First-principles data

## tetragonal Ga2GeTe in I-42d, no. 122
r2SCAN+rVV10 results
V/N: 26.1 Å3/atom

## tetragonal ordered Mg0.25Cd0.75S in P-4m2, no. 115
HSE06 results
V/N: 24.8 Å3/atom

## orthorhombic CdHg2SSe2 in Cmc21, no. 36
PET-OMAD-S (machine-learned potential) results
V/N: 27.4 Å3/atom

## orthorhombic Zr5Cu6 in Cmmm, no. 65
r²SCAN results
V/N: 16.9 Å3/atom